Calculated properties

crystal & space group & method & remark & bulk-to-shear modulus ratio & P-wave velocity VP [km/s] & shear wave velocity [km/s] & mean sound velocity vm [km/s] & Debye temperature [K] & κph,min [W/(m·K)] \\
\hline
Fe2 O9 Sc1 Sr3 & P-3m1, No. 164 & r2SCAN+U & metallic, and in good metals electrons carry most of the heat & 1.72 & 7.15 & 4.09 & 4.54 & 593 & 1.6 \\
BVO (BiVO4) & Cmcm, No. 63 & r²SCAN & - & 2.15 & 4.20 & 2.25 & 2.51 & 297 & 0.76 \\
lanthanum borate (LaBO3) & P-1, No. 2 & r²SCAN & - & 2.51 & 5.46 & 2.78 & 3.12 & 394 & 1.1 \\
Ag8 Au1 & I4/mmm, No. 139 & r²SCAN & metallic, and in good metals electrons carry most of the heat & 3.66 & 3.63 & 1.62 & 1.83 & 211 & 0.57 \\
Ca1 O8 V4 & C2/m, No. 12 & r2SCAN+U & - & 1.95 & 6.29 & 3.47 & 3.87 & 494 & 1.4 \\
FeB-type EuCu & - & r²SCAN & metallic, and in good metals electrons carry most of the heat & 2.13 & 2.92 & 1.57 & 1.75 & 179 & 0.40 \\
Ba2Ag6InAl & C2/m & r²SCAN & metallic, and in good metals electrons carry most of the heat & 2.86 & 3.27 & 1.60 & 1.80 & 180 & 0.41 \\
Ti6CuZn5 & Cmmm & r²SCAN & metallic, and in good metals electrons carry most of the heat & 2.20 & 5.59 & 2.98 & 3.32 & 399 & 1.0 \\